| formula | symmetry | method | magnetic moment [μB/formula unit] |
|---|---|---|---|
| AgSi₂BP₄ | I4̄2m | r²SCAN | 0.00 |
| LiCaBi | Pnma | r²SCAN | 0.00 |
| K₃AuO₂ | Ibam | r²SCAN | 0.00 |
| Ti₂Nb₃Fe₁₀Sn₅ | Immm | r²SCAN | 0.00 |
| Sc₃RhO₆ | R3̄ | r2SCAN+rVV10 | 0.00 |
| L12 FePd₃ | - | r²SCAN | 4.45 |
| vacancy-ordered double perovskite cesium hexabromostannate | - | r²SCAN | 0.00 |
| Ba₃Fe₂PbO₉ | P3̄m1 | PBEsol | 7.64 |